## ScSr2NbO6 (space group P4/mmm)
MACE-MPA-0 (machine-learned potential) results
cell volume (10 atoms): 138.2 Å³
volume per atom: 13.82 Å³

## Ti2Sb (space group P6_3/mmc)
r²SCAN results
volume of the conventional unit cell: 108.6 Å³
number of formula units Z: 2
volume per atom: 18.11 Å³

## Cu4Co3AlO8 (space group R-3m)
r²SCAN+U results
cell volume (hexagonal axes): 473.3 Å³
number of formula units Z: 3

## C12H20N2O2S (space group P2_1)
r²SCAN+rVV10 results
unit-cell volume (Z = 2): 669.7 Å³

## PdP2 (space group C2/c)
HSE06 results
cell volume V (Z = 4): 200.3 Å³

## Zn2SiO4 (space group Pbam)
rigid-ion Morse (force field) results
unit cell volume (Z = 2): 128.4 Å³
volume per atom: 9.173 Å³

## HgC3NH4Br2 (space group P-1)
r²SCAN+rVV10 results
cell volume: 327.6 Å³
number of atoms in the cell: 22
volume per atom: 14.89 Å³

## ZrNb3C2N2 (space group P3m1)
r²SCAN+SOC results
volume of the conventional unit cell: 92.67 Å³
number of atoms in the cell: 8

## AuScS2 (space group R-3m)
PBEsol results
cell volume V (hexagonal axes): 264.2 Å³
number of formula units Z: 3

## Sr2LaN2Cl (space group P-3m1)
HSE06 results
conventional cell volume: 127.8 Å³
number of formula units Z: 1

## VBiO5 (space group C2/c)
LDA results
cell volume V (Z = 4): 426.9 Å³

## Si2GeN4 (space group P2_1/m)
PET-OMAD-S (machine-learned potential) results
cell volume V (Z = 2): 155.2 Å³
volume per atom: 11.09 Å³